monoclinic CdLi₂SiS₃Te in Cm, No. 8 by HSE06 hybrid DFT -> V/N 22.7 Å3/atom
LaYPd2 in P21/m by r2SCAN meta-GGA -> reflectance at 450 nm 42 %, reflectance at 550 nm 50 %, reflectance at 633 nm 51 %, reflectance at 650 nm 51 %